Formula	Space group	Case	Theory	Result
Ga<sub>2</sub>K<sub>2</sub>As<sub>2</sub>O<sub>7</sub>	P-3m1, #164	-	a learned potential, harmonic, on a structure that the potential relaxed and DFT didn't	lowest optical phonon at Γ (negative if imaginary) by a learned potential 48 cm⁻¹; highest phonon at Γ without the LO shift by a learned potential 983 cm⁻¹; lowest phonon among the waves that double the cell (negative if imaginary) by a learned potential 27 cm⁻¹; most imaginary phonon (negative, or 0 if there is none) by a learned potential 0 cm⁻¹; top of the phonon spectrum by a learned potential 1007 cm⁻¹; mean phonon frequency by a learned potential 336 cm⁻¹
KCoTe2	P-3m1	element: Te	a learned potential, harmonic, on a structure that the potential relaxed and DFT didn't	lowest optical phonon at Γ (negative if imaginary) by a learned potential 98 cm⁻¹; highest phonon at Γ without the LO shift by a learned potential 236 cm⁻¹; lowest phonon among the waves that double the cell (negative if imaginary) by a learned potential 33 cm⁻¹; most imaginary phonon (negative, or 0 if there is none) by a learned potential 0 cm⁻¹; top of the phonon spectrum by a learned potential 242 cm⁻¹; mean phonon frequency by a learned potential 142 cm⁻¹
NiMnGeSb	P3m1, #156	-	PET-OMat, harmonic (on a structure that the potential relaxed and DFT didn't)	lowest optical phonon at Γ (negative if imaginary) by a learned potential 140 cm⁻¹; highest phonon at Γ without the LO shift by a learned potential 261 cm⁻¹; lowest phonon among the waves that double the cell (negative if imaginary) by a learned potential 63 cm⁻¹; most imaginary phonon (negative, or 0 if there is none) by a learned potential 0 cm⁻¹; top of the phonon spectrum by a learned potential 270 cm⁻¹; mean phonon frequency by a learned potential 158 cm⁻¹
CrAlNaF<sub>6</sub>	Pc, #7	element: Cr	PET-OMat, harmonic (on a structure that the potential relaxed and DFT didn't)	lowest optical phonon at Γ (negative if imaginary) by a learned potential 59 cm⁻¹; highest phonon at Γ without the LO shift by a learned potential 641 cm⁻¹; lowest phonon among the waves that double the cell (negative if imaginary) by a learned potential 46 cm⁻¹; most imaginary phonon (negative, or 0 if there is none) by a learned potential 0 cm⁻¹; top of the phonon spectrum by a learned potential 642 cm⁻¹; mean phonon frequency by a learned potential 292 cm⁻¹
Ru<sub>2</sub>Ge	Cmcm, #63	element: Ge	PET-OMAD, harmonic (on a structure that the potential relaxed and DFT didn't)	lowest optical phonon at Γ (negative if imaginary) by a learned potential 64 cm⁻¹; highest phonon at Γ without the LO shift by a learned potential 260 cm⁻¹; lowest phonon among the waves that double the cell (negative if imaginary) by a learned potential 37 cm⁻¹; most imaginary phonon (negative, or 0 if there is none) by a learned potential 0 cm⁻¹; top of the phonon spectrum by a learned potential 260 cm⁻¹; mean phonon frequency by a learned potential 162 cm⁻¹
TcMo	Pm-3m, #221	-	a learned potential, harmonic, on a structure that the potential relaxed and DFT didn't	lowest optical phonon at Γ (negative if imaginary) by a learned potential -65 cm⁻¹; highest phonon at Γ without the LO shift by a learned potential -65 cm⁻¹; lowest phonon among the waves that double the cell (negative if imaginary) by a learned potential 103 cm⁻¹; most imaginary phonon (negative, or 0 if there is none) by a learned potential -65 cm⁻¹; top of the phonon spectrum by a learned potential 249 cm⁻¹
cadmium silicon arsenide (CdSiAs<sub>2</sub>)	I-42d, #122	-	PET-OMAD, harmonic (on a structure that the potential relaxed and DFT didn't)	lowest optical phonon at Γ (negative if imaginary) by a learned potential 43 cm⁻¹; highest phonon at Γ without the LO shift by a learned potential 378 cm⁻¹; lowest phonon among the waves that double the cell (negative if imaginary) by a learned potential 43 cm⁻¹; most imaginary phonon (negative, or 0 if there is none) by a learned potential 0 cm⁻¹; top of the phonon spectrum by a learned potential 398 cm⁻¹; mean phonon frequency by a learned potential 192 cm⁻¹
ZnAuNb	P6<sub>3</sub>/mmc, #194	-	PET-MAD, harmonic, on a structure that the potential relaxed and DFT didn't	lowest optical phonon at Γ (negative if imaginary) by a learned potential 69 cm⁻¹; highest phonon at Γ without the LO shift by a learned potential 205 cm⁻¹; lowest phonon among the waves that double the cell (negative if imaginary) by a learned potential 57 cm⁻¹; most imaginary phonon (negative, or 0 if there is none) by a learned potential 0 cm⁻¹; top of the phonon spectrum by a learned potential 225 cm⁻¹; mean phonon frequency by a learned potential 133 cm⁻¹
ScRuH3	Pm-3m	element: H	a learned potential, harmonic, on a structure that the potential relaxed and DFT didn't	lowest optical phonon at Γ (negative if imaginary) by a learned potential 133 cm⁻¹; highest phonon at Γ without the LO shift by a learned potential 1624 cm⁻¹; lowest phonon among the waves that double the cell (negative if imaginary) by a learned potential -342 cm⁻¹; most imaginary phonon (negative, or 0 if there is none) by a learned potential -342 cm⁻¹; top of the phonon spectrum by a learned potential 1903 cm⁻¹
PtBaHI	P3m1, #156	element: Ba	a learned potential, harmonic, on a structure that the potential relaxed and DFT didn't	lowest optical phonon at Γ (negative if imaginary) by a learned potential -68 cm⁻¹; highest phonon at Γ without the LO shift by a learned potential 2046 cm⁻¹; lowest phonon among the waves that double the cell (negative if imaginary) by a learned potential -68 cm⁻¹; most imaginary phonon (negative, or 0 if there is none) by a learned potential -68 cm⁻¹; top of the phonon spectrum by a learned potential 2055 cm⁻¹
LiWO4H	P-1	-	a learned potential, harmonic, on a structure that the potential relaxed and DFT didn't	lowest optical phonon at Γ (negative if imaginary) by a learned potential -291 cm⁻¹; highest phonon at Γ without the LO shift by a learned potential 3801 cm⁻¹; lowest phonon among the waves that double the cell (negative if imaginary) by a learned potential -370 cm⁻¹; most imaginary phonon (negative, or 0 if there is none) by a learned potential -370 cm⁻¹; top of the phonon spectrum by a learned potential 3814 cm⁻¹
HfMgGe	Pnma, #62	element: Ge	a learned potential, harmonic, on a structure that the potential relaxed and DFT didn't	lowest optical phonon at Γ (negative if imaginary) by a learned potential 89 cm⁻¹; highest phonon at Γ without the LO shift by a learned potential 332 cm⁻¹; lowest phonon among the waves that double the cell (negative if imaginary) by a learned potential 52 cm⁻¹; most imaginary phonon (negative, or 0 if there is none) by a learned potential 0 cm⁻¹; top of the phonon spectrum by a learned potential 335 cm⁻¹; mean phonon frequency by a learned potential 183 cm⁻¹